First-principles data

crystal, space group, theory, result
ZrFeSn, No. 189, r2SCAN, magnitude of the Zr spin magnetic moment with spin-orbit coupling 0.11 Bohr magnetons
Ti4Co3Ir, No. 166, r2SCAN, magnitude of the Ti spin magnetic moment with spin-orbit coupling 0.11 Bohr magnetons; magnitude of the Co spin magnetic moment with spin-orbit coupling 1.51 Bohr magnetons; magnitude of the Ir spin magnetic moment with spin-orbit coupling 0.15 Bohr magnetons; total spin moment M_spin with spin–orbit coupling (SOC) 3.56 μB per formula unit